First-principles data

Q: What does DFT (PBEsol) give for BaZrSn₂O₇ [Imma]?
A: The unit cell volume (Z = 4) is 590.7 Å³.

Task: estimate the DFT (PBE) result for MgZn₃O₄ [Pmm2].
Answer: unit-cell volume (8 atoms) 98.66 Å³

Q: What does r2SCAN meta-GGA give for Cs₂CrSe₃ [Cmcm]?
A: The cell volume (Z = 4) is 820.8 Å³ and the volume per atom is 34.20 Å³.

Q: What does PET-OMat-S+D3(BJ) (machine-learned potential) give for P₂S₃ [Pnma]?
A: The unit cell volume (Z = 4) is 392.8 Å³ and the volume per atom is 19.64 Å³.